{"compound": "Cd8S5Se3", "space_group": "P3m1, #156", "method": "Stillinger-Weber (force field)", "conventional cell volume [Å³]": 414.0, "number of formula units Z": 1}
{"compound": "Na3NdBi4", "space_group": "P4/mmm", "method": "r2SCAN+rVV10", "unit cell volume (Z = 1) [Å³]": 230.2}
{"compound": "Na2Ba4(O2)5", "space_group": "C2/m", "method": "DFT-r2SCAN", "volume of the conventional unit cell (Z = 2) [Å³]": 504.6}
{"compound": "ordered In0.25Al0.75P0.75Sb0.25", "space_group": "Cm, #8", "method": "DFT-PBEsol", "unit cell volume (16 atoms) [Å³]": 379.2}
{"compound": "Na-In-Sn-Pb compound Na2In3SnPb2", "space_group": "Pmmm, #47", "method": "PET-OMat-S (machine-learned potential)", "unit cell volume (Z = 1) [Å³]": 221.9}
{"compound": "SrAu2SnS4 (strontium gold tin sulfide)", "space_group": "I222, #23", "method": "vdW-DF-cx", "volume of the unit cell (16 atoms) [Å³]": 392.0}
{"compound": "Heusler HfPd2Sn", "method": "DFT-r2SCAN", "volume of the unit cell [Å³]": 281.9, "number of formula units Z": 4}
{"compound": "SrCa3O4 (strontium calcium oxide)", "space_group": "R-3m, #166", "method": "rigid-ion Morse (force field)", "unit-cell volume (hexagonal axes) [Å³]": 345.0, "number of formula units Z": 3, "volume per atom [Å³]": 14.38}